First-principles data

When Cu₃Sn(100) (Pmmn) deposited on SnSe(100) (Pnma) is calculated with r²SCAN+rVV10 (remark: this method failed a lab check: work of separation), the work of interfacial separation is 0.70 J/m2. We ran r²SCAN+rVV10 on Pcca BiGaO3(010) on Cmc21 Si2N2O(110), fit 2 and found that its work of interfacial separation is 1.98 J/m2, its smallest cross-interface atomic separation is 1.66 Å and its interface dipole potential is -2.52 eV. When P63/mmc Ti2GaC(10-10) on Cmcm TaB(010) is calculated with r²SCAN+rVV10, the work of interfacial separation is 4.63 J/m2, the smallest cross-interface atomic separation is 2.16 Å and the contact potential is -0.382 eV. We ran r²SCAN+rVV10 on La₂BiO₂(101) (I4/mmm) deposited on NiSi(111) (Pnma) and found that its work of interfacial separation is 1.80 J/m2, its smallest cross-interface atomic separation is 1.97 Å and its contact potential is -1.29 eV.